Computed values

Ga₂In₂PdSr in Cmc2₁ | r2SCAN meta-GGA | atomic volume 22.4 Å^3/atom
Al₄Au₃PtY₂ in P4̄m2 | r2SCAN meta-GGA | calculated bandgap energy 0.00 eV
6H-silicon carbide, N incorporated on the C sublattice, under growth conditions most conducive to the defect, on the 2a site at (0, 0, 0.37) | r2SCAN with HSE06 band edges (remark: further charges may be stable) | formation energy E_f of the defect with charge +1 for a Fermi level at the top of the valence band -1.28 eV | formation energy E_f of the defect with charge 0 for a Fermi level at the top of the valence band 1.56 eV
2D heterostructure ZrSeS/SnSe | HSE06 with r2SCAN's spin-orbit shift (remark: unreliable, as it has next to no gap) | calculated bandgap of SnSe 1.51 eV | calculated bandgap of ZrSeS 1.38 eV
AuY₄Ge₈ in Pmm2 | r2SCAN meta-GGA | 400–700 nm absorption cross section per volume of a sphere in water in the small-particle limit 15 μm²/μm³ | 700–1350 nm absorption cross section per volume of a sphere in water in the small-particle limit 4.6 μm²/μm³
YbAg3Cl6 in P-1 | r2SCAN+rVV10 | n-type DOS effective mass 9.1 m₀ | CB effective density of states at 300 K 6.9e+20 cm^-3 | energy difference from the first conduction band to the next with the same spin 3.25 eV | effective mass of a hole (m*h) 4.2 m₀ | hole DOS mass mdh 4.6 m₀ | effective density of states for holes at T = 300 K 2.5e+20 cm^-3
thortveitite-type calcium pyroarsenate | r2SCAN meta-GGA | Wulff-averaged surface energy 0.74 J m⁻² | dominant facet family's share of the equilibrium crystal shape (ECS) area 41 % | equilibrium crystal shape (ECS) flatness 1.1 | elongation of the crystal's equilibrium form 1.08 | particle sphericity from the Wulff construction 0.92 | formation energy of a 5 nm nanoparticle -2.182 eV atom⁻¹
MoTiGe₄ in F222 | HISS | electronic DOS in a window of about ±0.2 eV centered on the Fermi energy 0.198 states/eV per atom
In₄Mn₄Se₅S₅ in Cm | r2SCAN+rVV10 | Bader volume averaged over Mn sites 12.1 Å^3 | Bader volume averaged over In sites 19.8 Å^3 | Bader volume averaged over Se sites 32.8 Å^3 | Bader volume averaged over S sites 26.7 Å^3
MgBaS₂O₈ in R3̄, ε_biax = +2.4% in the (101̄0) plane | DFT (PBEsol) | minimum optical phonon frequency ω_min at the Γ point (imaginary modes negative) 74.88 cm^-1 | relative permittivity εr (electronic contribution, averaged over directions) 2.759 | long-wavelength index of refraction (isotropic average) 1.661
interface of Ba₀.₅Pb₀.₅Hf₀.₇₅Ge₀.₂₅O₃ with CaHf₀.₇₅Sn₀.₂₅O₃ grown on KTa₀.₇₅Nb₀.₂₅O₃(001) | a dielectric-dependent hybrid + spin-orbit coupling | valence-band edge of Ba₀.₅Pb₀.₅Hf₀.₇₅Ge₀.₂₅O₃ above that of CaHf₀.₇₅Sn₀.₂₅O₃ 0.907 eV | calculated bandgap of Ba₀.₅Pb₀.₅Hf₀.₇₅Ge₀.₂₅O₃ 4.139 eV | calculated bandgap of CaHf₀.₇₅Sn₀.₂₅O₃ 6.619 eV
Fe₂ZnCuBa₂F₁₄ in C2/c | r2SCAN+U | C11 81.4 GPa | C12 55.6 GPa | C13 30.0 GPa | C22 111 GPa | C23 43.5 GPa | C33 116 GPa
CaIrAl4Si2 in P4/mmm, +3.6% shear strain between [100] and [001] | optB88-vdW | calculated bandgap energy 0.00 eV
InAsS₃ in Pnma, interstitial As | HSE06 hybrid DFT | (1+/3+) defect level above the top of the valence band 1.59 eV | (1+/3+) defect level below the bottom of the conduction band 0.07 eV
SrYbCN₂Cl₂ in Cm | r2SCAN + spin-orbit coupling | hole-band spin splitting 15 meV | CB spin splitting 0.00 meV
In₃Rh₄Sc in R3̄m | HSE06 hybrid DFT | atomic volume 16.3 Å^3/atom
hafnium trisulfide in Cmcm, P incorporated on the S sublattice, Wyckoff site 8g, x = 0.2, y = 0.91, z = 0.25 | DD-RSH-CAM | (1+/3+) defect level above the top of the valence band 0.48 eV | (1+/3+) defect level below the bottom of the conduction band 1.62 eV | (0/1+) defect level above the top of the valence band 0.97 eV | (0/1+) defect level below the bottom of the conduction band 1.13 eV | (1-/0) defect level above the top of the valence band 1.36 eV | (1-/0) defect level below the bottom of the conduction band 0.74 eV
Hg₅Se₂Te₃ in R3m, uniaxial strain ∥ [11̄00]: +0.75% | r2SCAN meta-GGA | unit-cell parameter a 4.563 angstrom | c 55.45 angstrom | mass density 7.736 g/cc | mean nearest-neighbour distance 2.756 angstrom | shortest center-to-vertex distance in the Se coordination polyhedron 2.671 angstrom | first-shell Se bond distance (max.) 2.744 angstrom
Cu2BeGeTe4 in I-42m, temperature: 300 | r2SCAN meta-GGA (remark: without scattering by electrons) | largest eigenvalue of κ_lat (r2SCAN, phonon BTE, T = 300 K) 14.35 W/m-K | average lattice thermal conductivity κL at 300 K without isotope scattering (Boltzmann transport equation, r2SCAN) 14.06 W/m-K | κph,a (300 K, r2SCAN BTE) 14.35 W/m-K | b-axis lattice thermal conductivity at 300 K from the Boltzmann transport equation with r2SCAN 14.35 W/m-K | κL along c at 300 K (r2SCAN-BTE) 12.11 W/m-K
VGaFe₂ in Fm3̄m, ε_biax = -2.25% in the (001) plane | WC | calculated bandgap energy 0.00 eV
Fm3̄m ScS(100)/P6₃/mmc BN(0001) stack | r2SCAN+rVV10 (remark: this method failed a lab check: work of separation) | work of separation (WoS) 0.366 J m⁻²
InCdCsF₆ in Imma | r2SCAN meta-GGA | cesium 5p occupation number per atom 6.0 | barycentre of the filled part of the Cs 5p band referenced to the valence band edge Ev -5.68 eV | cadmium 4d occupation number per atom 9.9 | barycentre of the filled part of the Cd 4d band referenced to the valence band edge Ev -4.89 eV | indium 5s occupation number per atom 0.4 | barycentre of the filled part of the In 5s band referenced to the valence band edge Ev -5.10 eV
AgAlTe2 in I-42d, interstitial Ag | r2SCAN+rVV10 with HSE06 band edges | N_unpaired (q = +1) 0.00 | N_unpaired (q = 0) 1 | N_unpaired (q = -1) 0.00
MnIn4SnS8 in R3m | r2SCAN meta-GGA | absolute local spin moment on Mn including SOC 4.27 Bohr magnetons | spin contribution to the total magnetic moment with SOC 4.78 μB per formula unit